Calculated properties

Q: What does r²SCAN+rVV10 give for rhombohedral Ce3Na4PaSe8 [R-3m, No. 166]?
A: The energy above hull is 19 meV/atom, the cohesive energy is 4.70 eV/atom, the states at Fermi level is 0.47 per eV per atom, the unenhanced Sommerfeld coefficient is 17.8 mJ/(mol K²), the density is 5.26 g/cm³ and the formation energy with spin-orbit coupling is -1.824 eV/atom.

Task: estimate the PBEsol+DMFT result for the (100) triclinic Ni2SeTe2 surface [P-1, No. 2] (t_film = 10.9 Å).
Answer: electronic heat capacity coefficient γ 6.185 mJ/(mol K²)

Task: estimate the r2SCAN meta-GGA result for monoclinic C3Nb2P3Ti4 [C2/c, No. 15].
Answer: energy above hull 0.0 meV/atom, cohesive energy 6.47 eV/atom, states at Fermi level 0.31 per eV per atom, unenhanced Sommerfeld coefficient 8.9 mJ/(mol K²) and density 5.42 g/cm³

Q: What does r2SCAN meta-GGA give for cubic In7Sc [Fm-3m, No. 225]?
A: The cohesive energy is 2.75 eV/atom, the states at Fermi level is 0.47 per eV per atom, the unenhanced Sommerfeld coefficient is 8.88 mJ/(mol K²) and the density is 7.15 g/cm³.

Q: What does r2SCAN meta-GGA give for Hf3B4 [Immm]?
A: The vibrational entropy (50 K) is 6.3 J/(mol K), the vibrational entropy (100 K) is 31.5 J/(mol K), the vibrational entropy (200 K) is 82.6 J/(mol K), the vibrational entropy (298 K) is 127.4 J/(mol K), the vibrational entropy (600 K) is 229.6 J/(mol K) and the vibrational entropy (1000 K) is 313.6 J/(mol K).

Q: What does r2SCAN meta-GGA give for orthorhombic O9Pb3Ti2Zr [Pmm2, No. 25]?
A: The isochoric heat capacity (50 K) is 80 J/(mol K), the isochoric heat capacity (100 K) is 159 J/(mol K), the isochoric heat capacity (200 K) is 258 J/(mol K), the isochoric heat capacity (298 K) is 306 J/(mol K), the isochoric heat capacity (600 K) is 352 J/(mol K) and the isochoric heat capacity (1000 K) is 366 J/(mol K).

Task: estimate the r2SCAN meta-GGA result for tetragonal AuTl2 [I4/mcm, No. 140].
Answer: energy above hull 21 meV/atom, cohesive energy 2.57 eV/atom, states at Fermi level 0.34 per eV per atom, unenhanced Sommerfeld coefficient 2.40 mJ/(mol K²), density 13.1 g/cm³ and formation energy with spin-orbit coupling -0.005 eV/atom

Task: estimate the r2SCAN meta-GGA result for tetragonal CuNi2Pd [P4/mmm, No. 123].
Answer: energy above hull 96 meV/atom, cohesive energy 4.29 eV/atom, states at Fermi level 0.74 per eV per atom, unenhanced Sommerfeld coefficient 7.00 mJ/(mol K²) and density 9.99 g/cm³

Q: What does PBEsol+DMFT give for the (110) tetragonal In2TaTi surface [P4/mmm, No. 123] (t_film = 4.1 Å)?
A: The electronic heat capacity coefficient γ is 34.584 mJ/(mol K²).

Q: What does r²SCAN, harmonic, at constant volume give for hexagonal Ag5Sr [P6/mmm, No. 191]?
A: The harmonic heat capacity at 298 K by r2SCAN is 146.4 J/(mol K).

Q: What does r2SCAN meta-GGA give for cubic AuRuY2 [Fm-3m, No. 225]?
A: The energy above hull is 74 meV/atom, the cohesive energy is 5.09 eV/atom, the states at Fermi level is 0.53 per eV per atom, the unenhanced Sommerfeld coefficient is 5.00 mJ/(mol K²), the density is 9.32 g/cm³ and the formation energy with spin-orbit coupling is -0.608 eV/atom.

Task: estimate the r2SCAN meta-GGA result for rhombohedral Ba2Ga6IrNi [R-3m, No. 166].
Answer: energy above hull 39 meV/atom, cohesive energy 3.80 eV/atom, states at Fermi level 0.43 per eV per atom, unenhanced Sommerfeld coefficient 10.1 mJ/(mol K²), density 7.28 g/cm³ and formation energy with spin-orbit coupling -0.514 eV/atom

Q: What does r2SCAN meta-GGA give for hexagonal Mg2Rh [P-62m, No. 189]?
A: The energy above hull is 54 meV/atom, the cohesive energy is 3.33 eV/atom, the states at Fermi level is 0.32 per eV per atom, the unenhanced Sommerfeld coefficient is 2.28 mJ/(mol K²) and the density is 5.00 g/cm³.

Task: estimate the r2SCAN meta-GGA result for monoclinic Au3In2Pd [C2/m, No. 12].
Answer: energy above hull 76 meV/atom, cohesive energy 3.42 eV/atom, states at Fermi level 0.28 per eV per atom, unenhanced Sommerfeld coefficient 3.96 mJ/(mol K²), density 13.61 g/cm³ and formation energy with spin-orbit coupling -0.221 eV/atom

Q: What does r2SCAN meta-GGA give for fct FePt?
A: The heat capacity at constant pressure at 300 K is 49.6 J/(mol K), the specific heat at 300 K is 0.198 J/(g K) and the electrons part of heat capacity is 0.8 J/(mol K).

Task: estimate the r²SCAN+rVV10 result for monoclinic AgBi2ClSe3 [P21/m, No. 11].
Answer: vibrational entropy (50 K) 61.6 J/(mol K), vibrational entropy (100 K) 144.2 J/(mol K), vibrational entropy (200 K) 252.0 J/(mol K), vibrational entropy (298 K) 319.2 J/(mol K), vibrational entropy (600 K) 439.6 J/(mol K) and vibrational entropy (1000 K) 528.5 J/(mol K)

Task: estimate the r2SCAN meta-GGA result for tetragonal Ca2CuZn [P4/mmm, No. 123].
Answer: energy above hull 81 meV/atom, cohesive energy 2.48 eV/atom, states at Fermi level 0.74 per eV per atom, unenhanced Sommerfeld coefficient 7.00 mJ/(mol K²) and density 3.74 g/cm³

Q: What does PBEsol+DMFT give for VRuFe4 [F-43m] (on the lattice of TaRuFe4)?
A: The electronic heat capacity coefficient γ is 129.90 mJ/(mol K²).

Task: estimate the r2SCAN meta-GGA result for Ca2RuSbO6 [P21/c].
Answer: isochoric heat capacity (50 K) 21 J/(mol K), isochoric heat capacity (100 K) 75 J/(mol K), isochoric heat capacity (200 K) 155 J/(mol K), isochoric heat capacity (298 K) 195 J/(mol K), isochoric heat capacity (600 K) 233 J/(mol K) and isochoric heat capacity (1000 K) 243 J/(mol K)

Task: estimate the PBEsol+DMFT result for tetragonal CuO4Y2 [I4/mmm, No. 139] (fixed Ce2CuO4 cell).
Answer: electronic heat capacity coefficient γ 4.123 mJ/(mol K²)

Task: estimate the PBEsol+DMFT result for NiZn7 [Fm-3m].
Answer: electronic heat capacity coefficient γ 4.216 mJ/(mol K²)

Task: estimate the r2SCAN meta-GGA result for hexagonal Ca3Ge2PdSn3 [P-62m, No. 189].
Answer: energy above hull 24 meV/atom, cohesive energy 3.75 eV/atom, states at Fermi level 0.35 per eV per atom, unenhanced Sommerfeld coefficient 7.38 mJ/(mol K²), density 5.67 g/cm³ and formation energy with spin-orbit coupling -0.647 eV/atom

Q: What does PBEsol+DMFT give for tetragonal Pd6RhW [P4/mmm, No. 123]?
A: The electronic heat capacity coefficient γ is 22.304 mJ/(mol K²).

Task: estimate the r2SCAN meta-GGA result for tetragonal Fe2Ni9V [P4/mmm, No. 123].
Answer: energy above hull 19 meV/atom, cohesive energy 4.80 eV/atom, states at Fermi level 0.51 per eV per atom, unenhanced Sommerfeld coefficient 14.5 mJ/(mol K²) and density 8.80 g/cm³